Simulation summary

Calculations on ordered Mo0.75W0.25C [Cm] with optB86b-vdW (remark: doubtful: it includes the strain energy of another functional's geometry) yield a formation enthalpy of 0.23 eV per atom. With r2SCAN+rVV10, we obtain for C2H8FN4O4P [Cc] a formation enthalpy of -0.98 eV per atom. Calculations on V3Zn3N [Fd-3m] with DFT (r2SCAN) yield a formation enthalpy of -0.51 eV per atom. With DFT-PBEsol, we obtain for RhCoInAl [F-43m] a formation enthalpy of -0.41 eV per atom. With PET-OMat-S (machine-learned potential), we obtain for ordered CdS0.2Se0.6Te0.2 [R3m] a formation enthalpy of -0.43 eV per atom. Calculations on V5Cr4Ir [P4/mmm] with DFT (r2SCAN) yield a formation enthalpy of -0.14 eV per atom. With r2SCAN+U, we obtain for FrCeCl5 [Immm] a formation enthalpy of -2.22 eV per atom. With DFT (r2SCAN), we obtain for Sr4Ce3NpN8 [R-3m] a formation enthalpy of -1.39 eV per atom. With DFT (r2SCAN), we obtain for Nb3O7Cl [Pnma] a formation enthalpy of -2.76 eV per atom. With RPBE, we obtain for Dy4GaSbS9 [Aea2] a formation enthalpy of -1.47 eV per atom. Calculations on Ti2CrIr2CuGa2 [Fmm2] with DFT-PBEsol yield a formation enthalpy of -0.48 eV per atom. With r2SCAN+rVV10, we obtain for Ba4RhI2Cl [P2/m] a formation enthalpy of -1.45 eV per atom. With r2SCAN+U, we obtain for Fe16Ti7O32 [P-4] a formation enthalpy of -2.16 eV per atom. Calculations on BaAl4SnTe8 [C2] with DFT (r2SCAN) yield a formation enthalpy of -0.74 eV per atom. With r2SCAN+rVV10, we obtain for CuRu2OI6 [P2/c] a formation enthalpy of -0.26 eV per atom. With r2SCAN+rVV10, we obtain for Na3Sr2EuBiSb2 [Amm2] a formation enthalpy of -0.97 eV per atom. With MACE-MPA-0 (machine-learned potential), we obtain for MgRuO4 [P2/c] a formation enthalpy of -1.57 eV per atom. Calculations on Tl2AlPu3O12 [C2/m] with r2SCAN+U yield a formation enthalpy of -2.32 eV per atom. With optB88-vdW, we obtain for Ba2GdInTe5 [Cmc21] a formation enthalpy of -1.39 eV per atom. With DFT-PBEsol, we obtain for TiW2N [P4/nmm] a formation enthalpy of -0.82 eV per atom. Calculations on a random substitutional alloy of Bi2Sb2GeTe7 [P-3m1] with r2SCAN+rVV10 yield a formation enthalpy of -0.17 eV per atom. With DFT (r2SCAN), we obtain for Tl2USi4O12 [C2/c] a formation enthalpy of -2.76 eV per atom. Calculations on Zn20W6ON24Te [P3] with DFT (r2SCAN) yield a formation enthalpy of -0.43 eV per atom. Calculations on ordered In0.8Al0.2Sb0.4P0.6 [Cm] with DFT-PBEsol yield a formation enthalpy of -0.16 eV per atom. With DFT (r2SCAN), we obtain for La2Ni2Ga3 [C2/m] a formation enthalpy of -0.57 eV per atom. With r2SCAN+rVV10, we obtain for YTaGe [P4/nmm] a formation enthalpy of -0.71 eV per atom. Calculations on Ba4V2O8Te [C2/m] with DFT (r2SCAN) yield a formation enthalpy of -2.94 eV per atom. With hybrid DFT (HSE06), we obtain for Y2TiAl9 [P-3m1] (remark: doubtful: it includes the strain energy of another functional's geometry) a formation enthalpy of -0.44 eV per atom. Calculations on SrPd4Sn6 [I-42m] with DFT (r2SCAN) yield a formation enthalpy of -0.46 eV per atom. Calculations on Sr8Cu2Au [C2/m] with DFT (r2SCAN) yield a formation enthalpy of -0.13 eV per atom. Calculations on ScNbV2P2 [I4mm] with DFT-PBEsol yield a formation enthalpy of -1.06 eV per atom. With hybrid DFT (HSE06), we obtain for AlB2-type HfB2 [P6/mmm] a formation enthalpy of -1.09 eV per atom. When HfB2 (P6/mmm) is measured, the formation enthalpy is -336.6 kJ/mol (hexagonal, 298 K).